crystal & space group & system & method & remark & result \\
\hline
Cu2Hg0.25Co0.75GeS4 & I-42m & random alloy & r²SCAN & - & density 4.73 g/cm³; volume above Vegard's law -0.2 % \\
Ba2SrCaSb2 & P-4m2, #115 & - & optB88-vdW & - & calculated band gap 0.00 eV \\
PS2 & C2 & - & HSE06+D3(BJ) & - & lowest optical phonon at the zone centre (negative if imaginary) 41.95 cm⁻¹ \\
GaB2N2P & I-4m2 & at 9 GPa & TM & - & calculated smallest direct gap 0.847 eV \\
MoIrSi & P-62m, #189 & - & r²SCAN & - & formation energy -0.49 eV/atom \\
RuNiCu2Al4 & Amm2, #38 & Cd_Al (site 1 of 2), 1 in every 16 substituted & AM05 & - & density of states within about 0.4 eV of the Fermi level 0.321 states/eV per atom \\
La2MgSn & Fm-3m, #225 & - & r²SCAN & - & states at the Fermi level per eV per atom of its element (La 5d) 0.85; states at the Fermi level per eV per atom of its element (La 4f) 0.11; states at the Fermi level per eV per atom of its element (Sn 5s) 0.060; states at the Fermi level per eV per atom of its element (Sn 5p) 0.15 \\
emplectite BiCuS2 & - & - & r²SCAN+SOC & The undoped crystal's own electrons and holes change the coefficient by 10 μV/K or more up to 10¹⁹ per cm³ at 600 K and up to 10²⁰ at 900 K, and the second set's often at heavier doping and lower temperature too. Those values, of which some even have their sign reversed, hang on the gap, and on giving electrons and holes the same relaxation time. r2SCAN usually makes a gap too narrow & undoped conductivity over relaxation time (a, 300 K) 0.00011 ×10¹⁸ per Ω m s; undoped conductivity over relaxation time (a, 600 K) 0.078 ×10¹⁸ per Ω m s; undoped conductivity over relaxation time (a, 900 K) 0.91 ×10¹⁸ per Ω m s; undoped conductivity over relaxation time (b, 300 K) 6.5e-05 ×10¹⁸ per Ω m s; undoped conductivity over relaxation time (b, 600 K) 0.042 ×10¹⁸ per Ω m s; undoped conductivity over relaxation time (b, 900 K) 0.51 ×10¹⁸ per Ω m s \\
Tb on In2AsP(001) & - & - & r²SCAN with HSE06 band edges & this method failed a lab check: a barrier's change between two contacts on one III–V crystal; this method failed a lab check: a barrier's change between two nitrides or other such compounds on Si or Ge; 4f levels left out & electron barrier -0.558 eV; hole barrier 1.31 eV \\
Tb3Rh3Ga8 & Immm, #71 & - & r²SCAN & - & elastic constant (C11) 185 GPa; elastic constant (C12) 74.6 GPa; elastic constant (C13) 67.0 GPa; elastic constant (C22) 154 GPa; elastic constant (C23) 76.8 GPa; elastic constant (C33) 175 GPa \\
Zn3O(SO4)2 (zinc oxysulfate) & Cmcm, #63 & electrons in the conduction band & HSE06+SOC & - & Seebeck coefficient at 600 K (doping 1e+18 per cm³) -482 μV/K; Seebeck coefficient at 600 K (doping 1e+19 per cm³) -287 μV/K; Seebeck coefficient at 600 K (doping 1e+20 per cm³) -116 μV/K \\
CaTi2O4 & Cmcm & Pt substituting for Ca, 1 in 6 & PBEsol+DMFT & - & largest lasting moment of a d shell in the paramagnet 0.362 μB; largest instantaneous moment of a d shell 1.353 μB \\
Ca2Pt3Ga4Sn & P-4m2, #115 & - & r²SCAN & - & reflectance (450 nm) 51 %; reflectance (550 nm) 58 %; reflectance (633 nm) 60 %; reflectance (650 nm) 59 % \\
Ba5Ta4O15 & P-3m1, #164 & - & r²SCAN & - & formation energy -3.31 eV/atom \\
carbon(111) [Fd-3m]/bismuth tantalate (110) [Pnna] interface & - & - & r²SCAN+rVV10 & - & shortest distance across 1.40 Å \\
Hf3ZnC2 & P63/mmc & - & r²SCAN & - & permittivity at 633 nm (ε1) -2.2; permittivity at 633 nm (ε2) 13 \\
junction between potassium niobate and LaSc0.75Al0.25O3 (substrate: KTaO3(001)) & - & - & a dielectric-dependent hybrid+SOC & this method failed a lab check: barrier for electrons & electron barrier from the first layer into the second 3.28 eV \\
Ag2PdAuCl8 & P-1, #2 & - & r²SCAN+rVV10 & - & magnetisation 0.041 T; spin polarisation at Fermi level -78 % \\
Y3C & Immm & - & r²SCAN+rVV10 & - & mean Bader basin volume (Y) 26.9 Å³; mean Bader basin volume (C) 22.3 Å³ \\
MgMnO2 & R-3m, #166 & - & GW (G0W0@r²SCAN) & - & calculated least direct gap 3.90 eV; calculated band gap with spin-orbit coupling 3.90 eV; quasiparticle weight at valence top 0.75; quasiparticle weight at conduction bottom 0.82 \\
B3 beryllium sulfide & - & - & r²SCAN & - & electron Frohlich coupling 0.485; electron polaron binding 41 meV; electron polaron mass 0.40 m_e; hole Frohlich coupling 0.684; hole polaron binding 58 meV; hole polaron mass 0.84 m_e \\
La3B2N4 & Immm & - & r²SCAN & - & volume 14.2 Å³/atom \\
Rb3NaTh2S6 & C2/m & at 600 K & r²SCAN+rVV10 & - & lattice thermal conductivity 0.84 W/(m K); isotopically pure lattice thermal conductivity 0.84 W/(m K); lattice thermal conductivity in 100 nm grains 0.73 W/(m K); lattice thermal diffusivity 0.60 mm²/s; isochoric heat capacity 1.40 MJ/(m³ K); heat capacity weighted anharmonic linewidth percent of frequency 6.3 \\
TiNb2Ir9 & P4/mmm & - & r²SCAN & - & states at the Fermi level per eV per atom of its element (Ti 3d) 0.20; states at the Fermi level per eV per atom of its element (Nb 4d) 0.19; states at the Fermi level per eV per atom of its element (Ir 5d) 0.41 \\